According to r²SCAN+rVV10 with HSE06 band edges, hydrogen in an interstitial position (Hᵢ) in CaLaAgTe₃ (P2₁/m, monoclinic) (remark: further charges may be stable) has a 0–0 transition energy for hole capture starting from charge state -1 of 0.71 eV, a reorganisation energy λ for hole capture by a centre of charge -1 of 0.43 eV, an average vibrational quantum for hole capture by a center of charge -1 of 34 meV and a ΔEb (classical, nonradiative hole capture, q = -1) of 0.05 eV.
At the r2SCAN level, LaNi₂Si (R3̄m, rhombohedral) shows a G of 28 GPa and a modulus of elasticity in tension of 78 GPa.